Computed values

## CrB-type scandium monosilicide
r²SCAN results
volume of the conventional unit cell: 144.6 Å³
number of formula units Z: 4
volume per atom: 18.08 Å³

## Ta [Im-3m]
GGA-PBEsol results
volume of the conventional unit cell (2 atoms): 35.33 Å³